{"compound": "DyCl₃", "space_group": "Cmcm", "system": "n-type conduction", "method": "r2SCAN with spin–orbit coupling", "absolute Seebeck coefficient S(T = 600 K) at doping level N = 1e+18 cm⁻³ [uV/K]": -604, "absolute Seebeck coefficient S(T = 600 K) at doping level N = 1e+19 cm⁻³ [uV/K]": -406, "absolute Seebeck coefficient S(T = 600 K) at doping level N = 1e+20 cm⁻³ [uV/K]": -216, "absolute Seebeck coefficient S(T = 600 K) at doping level N = 1e+21 cm⁻³ [uV/K]": -74}
{"compound": "InPSeS₃", "space_group": "P1", "system": "n-type conduction", "method": "HSE06 with spin–orbit coupling", "absolute Seebeck coefficient S(T = 600 K) at doping level N = 1e+18 cm⁻³ [uV/K]": -640, "absolute Seebeck coefficient S(T = 600 K) at doping level N = 1e+19 cm⁻³ [uV/K]": -443, "absolute Seebeck coefficient S(T = 600 K) at doping level N = 1e+20 cm⁻³ [uV/K]": -254, "absolute Seebeck coefficient S(T = 600 K) at doping level N = 1e+21 cm⁻³ [uV/K]": -107}
{"compound": "Tm2Si2O7", "space_group": "C2/m", "system": "electrons", "method": "HSE06", "absolute Seebeck coefficient S(T = 600 K) at doping level N = 1e+18 cm⁻³ [uV/K]": -491, "absolute Seebeck coefficient S(T = 600 K) at doping level N = 1e+19 cm⁻³ [uV/K]": -295, "absolute Seebeck coefficient S(T = 600 K) at doping level N = 1e+20 cm⁻³ [uV/K]": -122}
{"compound": "PbO", "space_group": "Pnma", "system": "electrons", "method": "r2SCAN with spin–orbit coupling", "absolute Seebeck coefficient S(T = 600 K) at doping level N = 1e+18 cm⁻³ [uV/K]": -557, "absolute Seebeck coefficient S(T = 600 K) at doping level N = 1e+19 cm⁻³ [uV/K]": -361, "absolute Seebeck coefficient S(T = 600 K) at doping level N = 1e+20 cm⁻³ [uV/K]": -181, "absolute Seebeck coefficient S(T = 600 K) at doping level N = 1e+21 cm⁻³ [uV/K]": -54}
{"compound": "Cu₃PO₄", "space_group": "P-3m1", "system": "n-type conduction", "method": "HSE06 with spin–orbit coupling", "absolute Seebeck coefficient S(T = 600 K) at doping level N = 1e+18 cm⁻³ [uV/K]": -621, "absolute Seebeck coefficient S(T = 600 K) at doping level N = 1e+19 cm⁻³ [uV/K]": -423, "absolute Seebeck coefficient S(T = 600 K) at doping level N = 1e+20 cm⁻³ [uV/K]": -230, "absolute Seebeck coefficient S(T = 600 K) at doping level N = 1e+21 cm⁻³ [uV/K]": -60}
{"compound": "Cd(H₂PO₃)₂·H₂O", "space_group": "P-1", "system": "p-type carriers", "method": "r2SCAN with spin–orbit coupling", "absolute Seebeck coefficient S(T = 600 K) at doping level N = 1e+18 cm⁻³ [uV/K]": 785, "absolute Seebeck coefficient S(T = 600 K) at doping level N = 1e+19 cm⁻³ [uV/K]": 586, "absolute Seebeck coefficient S(T = 600 K) at doping level N = 1e+20 cm⁻³ [uV/K]": 389, "absolute Seebeck coefficient S(T = 600 K) at doping level N = 1e+21 cm⁻³ [uV/K]": 196}
{"compound": "LiCaGaN₂", "space_group": "P2₁/c", "system": "n-type conduction", "method": "r2SCAN with spin–orbit coupling", "absolute Seebeck coefficient S(T = 600 K) at doping level N = 1e+18 cm⁻³ [uV/K]": -448, "absolute Seebeck coefficient S(T = 600 K) at doping level N = 1e+19 cm⁻³ [uV/K]": -259, "absolute Seebeck coefficient S(T = 600 K) at doping level N = 1e+20 cm⁻³ [uV/K]": -141, "absolute Seebeck coefficient S(T = 600 K) at doping level N = 1e+21 cm⁻³ [uV/K]": -91}
{"compound": "YIrSi₃", "space_group": "I4mm", "system": "n-type conduction", "method": "HSE06 with spin–orbit coupling", "absolute Seebeck coefficient S(T = 600 K) at doping level N = 1e+18 cm⁻³ [uV/K]": 1, "absolute Seebeck coefficient S(T = 600 K) at doping level N = 1e+19 cm⁻³ [uV/K]": 1, "absolute Seebeck coefficient S(T = 600 K) at doping level N = 1e+20 cm⁻³ [uV/K]": 1, "absolute Seebeck coefficient S(T = 600 K) at doping level N = 1e+21 cm⁻³ [uV/K]": 2}
{"compound": "tetradymite-type Bi2Te2Se", "space_group": "R-3m", "system": "holes", "method": "HSE06 with spin–orbit coupling", "absolute Seebeck coefficient S(T = 600 K) at doping level N = 1e+18 cm⁻³ [uV/K]": 18, "absolute Seebeck coefficient S(T = 600 K) at doping level N = 1e+19 cm⁻³ [uV/K]": 290, "absolute Seebeck coefficient S(T = 600 K) at doping level N = 1e+20 cm⁻³ [uV/K]": 206, "absolute Seebeck coefficient S(T = 600 K) at doping level N = 1e+21 cm⁻³ [uV/K]": 68}
{"compound": "Mg5ZnN4", "space_group": "Pmmn", "system": "electrons", "method": "r2SCAN with spin–orbit coupling", "absolute Seebeck coefficient S(T = 600 K) at doping level N = 1e+18 cm⁻³ [uV/K]": -371, "absolute Seebeck coefficient S(T = 600 K) at doping level N = 1e+19 cm⁻³ [uV/K]": -185, "absolute Seebeck coefficient S(T = 600 K) at doping level N = 1e+20 cm⁻³ [uV/K]": -59}
{"compound": "CaLa₂S₂F₄", "space_group": "I4/mmm", "system": "n-type conduction", "method": "HSE06 with spin–orbit coupling", "absolute Seebeck coefficient S(T = 600 K) at doping level N = 1e+18 cm⁻³ [uV/K]": -521, "absolute Seebeck coefficient S(T = 600 K) at doping level N = 1e+19 cm⁻³ [uV/K]": -325, "absolute Seebeck coefficient S(T = 600 K) at doping level N = 1e+20 cm⁻³ [uV/K]": -142}
{"compound": "anorthite (CaAl₂Si₂O₈)", "space_group": "P-1", "system": "p-type carriers", "method": "HSE06 with spin–orbit coupling", "remark": "The holes are so heavy that they may hop rather than move in bands, which the calculation assumes", "absolute Seebeck coefficient S(T = 600 K) at doping level N = 1e+18 cm⁻³ [uV/K]": 801, "absolute Seebeck coefficient S(T = 600 K) at doping level N = 1e+19 cm⁻³ [uV/K]": 603, "absolute Seebeck coefficient S(T = 600 K) at doping level N = 1e+20 cm⁻³ [uV/K]": 404, "absolute Seebeck coefficient S(T = 600 K) at doping level N = 1e+21 cm⁻³ [uV/K]": 208}